Within PBE, La<sub>6</sub>AsTe<sub>2</sub> (P-62m, no. 189) is found to have a magnetic moment of 0.00 μB/formula unit.

LuThPd (Pnma, no. 62) was studied in r²SCAN, where its magnetic moment equals 0.00 μB/formula unit.

Fe<sub>3</sub>GaAl<sub>2</sub> (P4/mmm, no. 123) was studied in PBEsol (remark: other calculations of this phase find no net moment), where its magnetic moment equals 2.01 μB/formula unit.

Ag<sub>2</sub>ZnSb (P-1, no. 2) was studied in r²SCAN+rVV10, where its magnetic moment equals 0.00 μB/formula unit.

Within r²SCAN+rVV10, Ba<sub>3</sub>P<sub>14</sub> (P1, no. 1) is found to have a magnetic moment of 0.00 μB/formula unit.

ThFe<sub>12</sub> (I4/mmm, no. 139) was studied in r²SCAN, where its magnetic moment equals 29.97 μB/formula unit.

Within PBE+U, FeZn3Ge2O8 (P21/c) (remark: another spin order may be lower) is found to have a magnetic moment of 4.00 μB/formula unit.

Fe<sub>13</sub>Si<sub>2</sub> (C2/m, no. 12) was studied in HSE06, where its magnetic moment equals 34.51 μB/formula unit.

Within r²SCAN, Zn3InGaN4 (C2) is found to have a magnetic moment of 0.00 μB/formula unit.

LiNiBO3 (Cc) was studied in PBE+U (remark: another spin order may be lower), where its magnetic moment equals 2.00 μB/formula unit.

Within r²SCAN, BaPb<sub>2</sub>Cl<sub>6</sub> (P-31m, no. 162) is found to have a magnetic moment of 0.00 μB/formula unit.

Hf<sub>3</sub>GeO<sub>8</sub> (I-42m, no. 121) was studied in r²SCAN, where its magnetic moment equals 0.00 μB/formula unit.

K<sub>3</sub>Mg<sub>3</sub>Mn<sub>2</sub>Zn<sub>7</sub>P<sub>9</sub> (P3m1, no. 156) was studied in r²SCAN, where its magnetic moment equals 0.00 μB/formula unit.

IrSbTe<sub>4</sub> (P2<sub>1</sub>, no. 4) was studied in r²SCAN+rVV10, where its magnetic moment equals 0.00 μB/formula unit.

Mg<sub>10</sub>Zn<sub>11</sub>Al<sub>2</sub>Si<sub>21</sub>P<sub>44</sub> (C2, no. 5) was studied in LAK, where its magnetic moment equals 0.00 μB/formula unit.

LaScNi<sub>4</sub> (P6/mmm, no. 191) was studied in vdW-DF-cx (remark: another spin order may be lower), where its magnetic moment equals 0.61 μB/formula unit.